r2SCAN+U+rVV10 run on Cs6FeO5Zn [Cm] finished: volume per atom = 25.1 Å³ per atom
r2SCAN+rVV10 shifted to the HSE06 gap run on K2Er2PaS6 [C2/m] finished: zero-frequency electronic refractive index = 2.12, clamped-ion dielectric permittivity ε(∞) = 4.50, index of refraction at 589 nm = 2.41, optical anisotropy Δn in the long-wavelength limit = 0.181, birefringence (λ = 589 nm) = 0.492, energy at which direct absorption first reaches 1 per micrometre = 2.00 eV
SCAN run on CoPt2Si6 [P-3m1] finished: electronic density of states near the Fermi level (within about 0.2 eV) = 0.166 states/eV per atom
PBEsol run on Cu4SnZr [F-43m] (remark: without LO-TO splitting) finished: highest-frequency Γ mode without LO–TO splitting = 296 1/cm
r2SCAN run on ScIr2Sn2 [Pmmn] finished: DOS at EF = 0.27 per eV per atom
r2SCAN+rVV10 run on Cl6MgRb4 [R-3c], (01-12) surface finished: surface energy per unit area = 0.34 J/m²
r2SCAN run on OSb2Sc4 [I4/mmm] finished: real part of the dielectric constant at a wavelength of 633 nm = 1.5, dielectric loss factor ε″ at 633 nm wavelength = 7.3
r2SCAN run on Ca2Ir2Sn3Zn [Cm] finished: DOS at EF = 0.41 per eV per atom
r2SCAN shifted to the HSE06 gap run on CaO3Ti [Imma] finished: refractive index for 589 nm light polarised parallel to the a-axis = 2.30, refractive index along the b axis at 589 nm = 2.32, refractive index along the c axis at 589 nm = 2.31 [measured: CaO3Ti (Pnma): refractive index 2.4 (single crystal, at 589 nm); CaO3Ti (perovskite, Pnma): refractive index 2.34 (mean index)]
r2SCAN run on MgN18Nb35 [Cm], (010) surface finished: surface energy per unit area = 2.81 J/m²
r2SCAN run on BrCa4HN2 [R-3m] finished: lowest zone-center optical phonon frequency (negative if imaginary) = 66.53 1/cm, direction-averaged optical dielectric constant = 4.696, polarization-averaged long-wavelength refractive index = 2.167, birefringence Δn (ne − no) = -0.030
r2SCAN + SOC run on NaScSiO4 [Pnma] finished: hole-band spin splitting = 0.00 meV, valence-band spin-splitting coefficient α = 0.00 eV Å, conduction-electron spin splitting = 0.00 meV, SOC-induced spin-splitting parameter α (conduction band) = 0.00 eV Å
r2SCAN with HSE06 band edges run on rock-salt CaO [Fm-3m], Co on Ca's site, in the growth that favours it most finished: midgap formation energy = 0.92 eV
PBEsol run on BiIn3Ni2 [Fmm2] finished: volume per atom = 18.8 Å³ per atom
r2SCAN+rVV10 run on InSb3Te6 [P21/m] finished: b-axis electron effective mass = 0.083 mₑ, effective mass of electrons at an angle of 4° to the crystallographic c axis = 0.23 mₑ, electron mass in a direction 4° away from the perpendicular to the b–c plane = 1.6 mₑ
r2SCAN run on AgHfTi [P4/nmm] finished: calculated bandgap energy = 0.00 eV
r2SCAN run on CaGe2O5 [Cmce] finished: E_f = -2.19 eV per atom
PET-MAD-S 1.6+D3(BJ) (machine-learned potential) run on As4Br3ClSe4 [Cm], cell parameters taken from Sb4Se4Br3Cl finished: lowest zone-center optical phonon frequency (negative if imaginary) = -69.11 1/cm
r2SCAN+rVV10 run on Hg2NO4 [P21/c] finished: conduction-band mass along the layers = 0.70 mₑ, conduction-band density-of-states effective mass = 0.83 mₑ, NC (300 K) = 1.9e+19 cm^-3, energy separation between the two lowest conduction bands = 0.84 eV, valence-band hole effective mass = 1.2 mₑ, effective mass of holes within the layers = 1.1 mₑ
anisotropic Eliashberg theory in PBEsol run on RuTcZr2 [Fm-3m] finished: Tc (aniso. Eliashberg) = 0.0 K
r2SCAN run on Mg2Pd4Al3 [C2/m] finished: 450 nm reflectance = 45 %, 550 nm reflectance = 54 %, 633 nm reflectance = 72 %, 650 nm reflectance = 74 %
HSE06 run on Cs2O5Se2 [P1], antimony atom occupying a selenium lattice site (Sb_Se) (6-fold site), sublattice concentration 1/6 finished: calculated largest Eg near the Fermi energy = 2.335 eV, calculated electronic gap between occupied and empty levels = 1.983 eV, net magnetic moment of the simulation cell (spin only) = 1 μB, maximum local spin moment = 0.293 μB
r2SCAN run on Mg2SiO4 [P-3m1], +3% biaxial strain in the (0001) plane finished: lowest zone-center optical phonon frequency (negative if imaginary) = 158.5 1/cm, direction-averaged optical dielectric constant = 2.692, polarization-averaged long-wavelength refractive index = 1.641, birefringence Δn (ne − no) = 0.013 [measured: unstrained Mg2SiO4 (forsterite, Pnma): size of the birefringence 0.035 (at 589 nm, gamma minus alpha); unstrained Mg2SiO4 (olivine): refractive index 1.651 (at 589 nm, mean index)]
r2SCAN run on pseudowollastonite (CaSiO3) [C2/c] finished: dE_g/dP = 34.5 meV/GPa, calculated band-gap deformation potential dE_g/d ln V = -3.01 eV, calculated slope of the minimum direct gap vs. ln(V/V0) = -3.01 eV, hydrostatic bulk modulus = 87.4 GPa [measured: CaSiO3 (perovskite, Pm-3m): bulk modulus 232 GPa (X-ray diffraction compression)]